Computed values

crystal & symmetry & theory & result \\
\hline
CaF$_{2}$ & P4$_{2}$/mnm, no. 136 & r²SCAN & conventional cell volume 95.78 Å³; number of atoms in the cell 6 \\
BaFeF$_{4}$ & Cmc2$_{1}$, no. 36 & GGA-PBE & conventional cell volume 379.7 Å³; number of formula units Z 4 \\
Ta2CrSi6 & C222 & r²SCAN & conventional cell volume 246.6 Å³; number of formula units Z 2 \\
Sc3SiC & Pm-3m & DFT-LDA & conventional cell volume 81.64 Å³; number of atoms in the cell 5; volume per atom 16.33 Å³ \\
YMgRhIn$_{3}$ & Pmma, no. 51 & r²SCAN & conventional cell volume 259.8 Å³; number of formula units Z 2; volume per atom 21.65 Å³ \\
BaSr$_{2}$AlO & P4/mmm, no. 123 & GGA-PBEsol & conventional cell volume 140.5 Å³; number of atoms in the cell 5 \\
ZrTiC & R3m, no. 160 & DFT-LDA & conventional cell volume (hexagonal axes, Z = 3) 130.0 Å³ \\
AgCu$_{3}$Al$_{4}$Te$_{8}$ & P1, no. 1 & r²SCAN+rVV10 & conventional cell volume (Z = 1) 444.6 Å³; volume per atom 27.79 Å³ \\